Computed values

Calculations on In2GeTe (space group #122) with QSGW with the vertex yield a bandgap E_g (QSGW + vertex) of 0.57 eV and an E_g^dir (QSGW + vertex) of 0.57 eV.

Calculations on GaAl2(PO4)3 (space group C2) with QSGW with the vertex yield a bandgap E_g (QSGW + vertex) of 10.41 eV and an E_g^dir (QSGW + vertex) of 10.52 eV.